## Hf5TiMo2Ga4 (Cm)
DFT (PBEsol) results
unit cell volume: 416.3 Å³
number of formula units Z: 2
volume per atom: 17.35 Å³

## Ga2NAs (R3m)
PET-MAD-S 1.6 (machine-learned potential) results
unit cell volume (hexagonal axes): 200.7 Å³
number of atoms in the cell: 12
volume per atom: 16.72 Å³

## mercury cadmium oxide Hg4CdO4 (C2/m)
r²SCAN+rVV10 results
unit cell volume: 300.2 Å³
number of formula units Z: 2
volume per atom: 16.68 Å³

## barium actinium gallium silicide Ba3AcGaSi7 (P-6m2)
DFT (r2SCAN) results
unit cell volume (Z = 1): 299.5 Å³

## tantalum tetrafluoride (I4/mmm)
rVV10 results
unit cell volume (Z = 2): 132.5 Å³

## lanthanum bismuth oxide La4Bi2O (I4/mmm)
r²SCAN+rVV10 results
unit cell volume: 415.8 Å³
number of atoms in the cell: 14

## rhodium bismuth selenide RhBiSe (P213)
DFT (r2SCAN) results
unit cell volume: 254.8 Å³
number of atoms in the cell: 12

## calcium zirconium oxide CaZrO (R3m)
DFT (r2SCAN) results
unit cell volume (hexagonal axes, 18 atoms): 317.5 Å³
volume per atom: 17.64 Å³

## indium gallium arsenide In5GaAs6 (C222)
PET-MAD-S 1.6 (machine-learned potential) results
unit cell volume (24 atoms): 658.2 Å³
volume per atom: 27.43 Å³

## barium manganese technetium oxide BaMnTc2O6 (P42mc)
r²SCAN+U results
unit cell volume (Z = 4): 482.8 Å³
volume per atom: 12.07 Å³

## magnesium tin fluoride MgSn2F6 (P21/c)
DFT (r2SCAN) results
unit cell volume (18 atoms): 343.1 Å³

## RuV2O7 (Cmmm)
r²SCAN+rVV10 results
unit cell volume (Z = 2): 288.0 Å³

## barium titanium sulfide (P63/mmc)
r²SCAN+rVV10 results
unit cell volume: 452.8 Å³
number of formula units Z: 4
volume per atom: 22.64 Å³

## Ruddlesden-Popper SrNdCoO4 (I4mm)
r²SCAN+U results
unit cell volume (Z = 2): 173.5 Å³
volume per atom: 12.39 Å³

## AlSiP3 (Pnma)
DFT (r2SCAN) results
unit cell volume: 355.2 Å³
number of atoms in the cell: 20

## Hg5ZnS2Te4 (P3m1)
DFT (PBEsol) results
unit cell volume: 363.6 Å³
number of formula units Z: 1

## Ag2HgSnSe2S2 (C2)
r²SCAN+rVV10 results
unit cell volume: 414.6 Å³
number of atoms in the cell: 16
volume per atom: 25.91 Å³

## Ra2Sr4Ge3N4 (Ccce)
DFT (r2SCAN) results
unit cell volume: 1376 Å³
number of atoms in the cell: 52

## Nb4C3 (R-3m)
DFT (PBEsol) results
unit cell volume (hexagonal axes, Z = 3): 256.9 Å³

## intermetallic Rh3In4 (R-3m)
PET-OMat-S (machine-learned potential) results
unit cell volume (hexagonal axes): 396.0 Å³
number of atoms in the cell: 21
volume per atom: 18.85 Å³

## Sn3Ge3S2Te4 (Cm)
DFT (PBEsol) results
unit cell volume: 633.9 Å³
number of formula units Z: 2

## Ag7PbCr8Hf8S32 (Fmm2)
DFT (r2SCAN) results
unit cell volume: 4652 Å³
number of formula units Z: 4
volume per atom: 20.77 Å³

## Ru2Cu2Al (I4/mmm)
DFT (PBE) results
unit cell volume (10 atoms): 130.8 Å³

## C10H14N2NiO6 (P21)
r²SCAN+rVV10 results
unit cell volume: 635.6 Å³
number of atoms in the cell: 66

## BeAl2Te3Se (P1)
B3LYP+SOC results
unit cell volume (Z = 1): 201.1 Å³

## magnesium tantalum vanadium oxide MgTaVO6 (Cm)
mBEEF results
unit cell volume: 213.0 Å³
number of formula units Z: 2

## indium aluminum arsenide InAl2As3 (I-4m2)
DFT (r2SCAN) results
unit cell volume (12 atoms): 295.0 Å³

## cubic lanthanum indate
DFT (r2SCAN) results
unit cell volume (5 atoms): 70.70 Å³

## BaN2 (C2/c)
hybrid DFT (HSE06) results
unit cell volume: 222.0 Å³
number of formula units Z: 4

## intermetallic W4Zn3 (C2/m)
DFT (r2SCAN) results
unit cell volume (Z = 22): 2372 Å³

## MgZn5S3Se3 (P3m1)
DFT (r2SCAN) results
unit cell volume: 260.2 Å³
number of formula units Z: 1

## rock-salt thallium chloride
MS2 results
unit cell volume (8 atoms): 261.1 Å³
volume per atom: 32.64 Å³